First-principles data

r2SCAN+U run on Ni1 O6 Pd1 Y2 [C2/m] finished: enthalpy of formation = -2.40 eV/atom
DFT-r2SCAN run on Au3 Ba2 Mg1 Zn4 [P-4m2] finished: average volume per atom = 23.0 Å^3/atom
DFT-r2SCAN run on In2 Si1 Te1(2 1 1) [I-42d] finished: specific surface energy = 0.56 J m-2
DFT-PBEsol run on Pb2Zn5S7 [R3m] finished: lowest ω_opt(Γ) (< 0 if imaginary) = -30.96 cm⁻¹
r2SCAN+rVV10 with HSE06 band edges run on GaAlSb2 [R3m], Tm incorporated on the Ga sublattice, at the allowed chemical potentials that minimize its formation energy finished: formation energy with the Fermi level at midgap = 2.20 eV
r2SCAN+rVV10 run on Rb3Ag2SnCl9 [P-3m1], 119Sn Mössbauer spectrum finished: isomer shift at Sn nuclei (CaSnO3 or SnO2 standard) = 1.15 mm/s, Mössbauer quadrupole splitting of tin = -0.03 mm/s, EFG tensor eigenvalue V_zz for Sn = 0.32 ×10²¹ V/m², tin electric field gradient (EFG) asymmetry parameter = 0.00
r2SCAN+U run on AgCrO2 [P2/c], at 300 K finished: cubic-to-harmonic force ratio in percent at classical thermal displacements = 16, percentage contribution of four-phonon processes to the scattering of heat-carrying phonons = 17, coherences' conductivity κ_C as a percentage of total lattice thermal conductivity = 0.00
DFT-r2SCAN run on Ag1 B2 O16 S4 [P-1] finished: net magnetization = 0.04 μ_B/atom
DFT-r2SCAN run on Cd2 S3 Se1 Si1 [P1], lattice parameters set to Hg2SiSeS3 values (remark: without LO-TO splitting) finished: highest phonon wavenumber at q = 0 (without LO–TO splitting) = 509 cm⁻¹
DFT-HSE06 run on C3 In2 N6 [R-3c], H_i defect finished: (+/-) thermodynamic transition level above the valence band edge = 2.52 eV, (+/-) thermodynamic transition level below the conduction band edge = 0.84 eV
PBEsol+DMFT run on Pd1 Pt2 Se6 [P-31m], +2.25% shear, axes [11-20] and [1-100] finished: maximum PM-phase persistent d-shell moment = 0.061 Bohr magnetons, largest equal-time local magnetic moment of any d shell = 0.944 Bohr magnetons, quasiparticle mass renormalisation = 1.029
r2SCAN+rVV10 run on Cl6 I5 Ta1 [P-1] finished: convex hull distance ΔE_hull = 8 meV atom⁻¹, cohesive energy = 2.82 eV/atom, ρ = 4.16 g/cm3, spin-orbit-corrected formation energy per atom = -0.866 eV/atom
DFT-r2SCAN run on Au1 Ba3 Ir1 [P2_1/m] finished: stiffness coefficient c11 = 36.4 GPa, stiffness coefficient c12 = 19.5 GPa, stiffness coefficient c13 = 18.4 GPa, stiffness coefficient c22 = 61.0 GPa, stiffness coefficient c23 = 22.1 GPa, stiffness coefficient c33 = 23.2 GPa
SevenNet-0 (machine-learned potential) run on Sc6Sn2S [P-3m1] finished: elastic stiffness c44 = 10.71 GPa, polycrystalline Poisson's ratio ν (Hill average) = 0.417, polycrystalline longitudinal elastic wave velocity v_l = 4.591 km s⁻¹, shear sound speed (polycrystalline) = 1.731 km s⁻¹, Debye characteristic temperature from elastic data = 208.4 K
DFT-r2SCAN run on Ge1 La1 Ni2 [R-3m] finished: shear modulus μ = 27.4 GPa, E = 75.5 GPa, Poisson ratio = 0.38, ρ = 7.58 g/cm3, B = 101 GPa, A^U = 5.0
r2SCAN+rVV10 run on Ba5P4 [Pnma], (100) surface, ending in 2 Ba over 2 Ba and P finished: energy of the lowest unoccupied surface state below the CBM = 0.36 eV, mean of the two principal surface stresses (tension positive) = 0.1 N/m
DFT-r2SCAN run on Sc8C3N [R-3m], (01-12) surface, ending in Sc4C2 over Sc4CN finished: vacuum work function = 2.99 eV
r2SCAN+rVV10 run on Na2Mg2BiAs [P4mm] finished: m_e* in the ab plane = 0.13 m_e, conduction-band effective mass along c = 0.19 m_e
DFT-r2SCAN run on C3 Hf4 O1 [Cmmm] finished: work of adhesion W_ad on Mg(0001) (r2SCAN) = 1.06 J m-2, specific interfacial energy in contact with magnesium (0001) using the r2SCAN functional = 1.31 J m-2, ratio of work of adhesion to work of cohesion for the interface with Mg(0001) (DFT-r2SCAN) = 0.87
Boltzmann equation in r2SCAN run on Ga2 Ge1 O5 [Pnnm] finished: fraction of the phonon thermal conductivity carried by interband tunneling at 300 K (r2SCAN BTE) = 18.44 %, ratio of κ_L in the most conductive direction to that in the least conductive at 300 K (Boltzmann transport, r²SCAN) = 1.45, lattice thermal conductivity along the least conductive direction at 300 K (BTE, r2SCAN) = 2.51 W/m-K, r2SCAN BTE mode-averaged phonon linewidth normalized by frequency at 300 K = 3.39 %, orientationally averaged κ_lat at 300 K from r2SCAN = 3.19 W/m-K
r2SCAN with HSE06 band edges run on Pt3Ag on amorphous SiO2 (remark: a learned potential made the glass; doubtful) finished: barrier height Φ_Bp = 4.808 eV
r2SCAN+U+rVV10 run on Ag1 Br4 Mn1 Na1 [Imma] finished: convex hull distance ΔE_hull = 49 meV atom⁻¹, ρ = 4.33 g/cm3
r2SCAN + spin-orbit coupling run on CsMnScCl6 [P312] finished: magnetocrystalline anisotropy energy per unit volume = -0.0007 MJ/m³, spin contribution to the magnetization = 0.20 T
r2SCAN+rVV10 run on C32H34Cl4O6W2 [P-1] finished: average volume per atom = 10.8 Å^3/atom